We ran HSEsol on K3P7 (R3m, #160) and found that its calculated band gap is 2.1 eV.

When Cr2ThSi2 (I4/mmm, #139) is calculated with GGA-PBE, the density is 7.47 g/cm³, the energy above competing phases is 20 meV/atom, the cohesive energy is 5.20 eV/atom and the states at Fermi level is 0.64 per eV per atom. Measurements on it find a density of 7.53 g/cm³ (Cr2ThSi2 type, X-ray density, X-ray diffraction).

We ran GGA-PBEsol on VTaC (P3m1, #156) and found that its resistivity times mean free path, ρλ (mean over directions) is 26.20 10⁻¹⁶ Ω m², its resistivity times mean free path, ρλ (in the basal plane) is 27.51 10⁻¹⁶ Ω m², its resistivity times mean free path, ρλ (along c) is 23.93 10⁻¹⁶ Ω m², its Poisson's ratio (Hill average) is 0.281, its longitudinal speed of sound in a polycrystal is 6.151 km/s and its transverse speed of sound in a polycrystal is 3.392 km/s.

When AlIrAgTi (F-43m, #216) is calculated with GGA-PBEsol, the energy of formation is -0.5 eV per atom.

When Ru2GeHf (P4/mmm, #123) is calculated with LDA, the mean Fermi velocity is 2.822 10⁵ m/s.

When silver(I) tricyanomethanide (R-3c, #167) is calculated with HSE, the calculated least direct gap is 3.95 eV.

We ran r²SCAN on KCl7 (P2_1/m, #11) and found that its density is 1.97 g/cm³ and its cohesive energy is 1.87 eV/atom.

When GdTl4Te3 (I4/mcm, #140) is calculated with r²SCAN, the density is 8.76 g/cm³, the energy above competing phases is 130 meV/atom, the cohesive energy is 3.02 eV/atom and the states at Fermi level is 0.55 per eV per atom.

We ran r²SCAN on LuBeF5 (Pnma) and found that its density is 5.31 g/cm³, its energy above competing phases is 28 meV/atom and its cohesive energy is 5.77 eV/atom.

We ran r²SCAN on GaNiMg (P6_3/mmc, #194) (spin-unpolarized) and found that its shear modulus is 52 GPa and its Young's modulus is 133 GPa.

When silver bismuth diselenide (P-3m1, #164) is calculated with HSEsol, the energy above competing phases is 22 meV/atom.

We ran r2SCAN+rVV10 on In2Te3Se2 (C2/m, #12) and found that its net moment is 0.0 μB per atom.

We ran r²SCAN on yttrium hexaboride (Pm-3m, #221) and found that its energy of formation is -0.5 eV per atom.

We ran r2SCAN+rVV10 on BaAs3 (C2/m) and found that its bulk modulus is 43 GPa.

When alpha-zirconium(II) iodide is calculated with vdW-DF3-opt2, the net moment is 0.0 μB per atom.

When niobium hemicarbide (P-3m1, #164) (under an applied pressure of 12 GPa) is calculated with r²SCAN, the volume is 13 Å³ per atom.

We ran r2SCAN with spin-orbit coupling on IrKTe2 (R-3m, #166) and found that its band gap with spin-orbit coupling in r2SCAN is 0.94 eV.

We ran HSE on LaAgO2 (R-3m) and found that its calculated band gap is 3.0 eV.

When the (001) surface of AlSc2N3 (I4/mmm) (6.5 Å film) is calculated with LDA, the calculated smallest direct gap is 0.617 eV.

When Al2Cs3F9 (R3m, #160) is calculated with LDA, the density is 4.48 g/cm³.

When ordered Mg0.5Zn0.5O (P3m1, #156) is calculated with PET-OMAD-S (machine-learned potential), the mean lattice thermal conductivity at 300 K is 37.92 W/(m K), the lattice thermal conductivity across the c axis at 300 K is 41.92 W/(m K), the lattice thermal conductivity along the c axis at 300 K is 29.93 W/(m K) and the mean lattice thermal conductivity at 300 K with a single isotope of each element is 41.12 W/(m K).

When interstitial He in Ti4N5 (C2/m) is calculated with r²SCAN, the binding energy of one added He atom is -1.07 eV, the volume that one added He atom takes up is 2.1 Å³ and the change of the cell's net moment with one He atom added is 0.00 μB.

When MgV2F6 (P-31m) is calculated with r2SCAN+U, the energy of formation is -3.3 eV per atom.

We ran PET-OMAD-S (machine-learned potential) on InGaAsP (I212121) and found that its energy of formation is -0.3 eV per atom.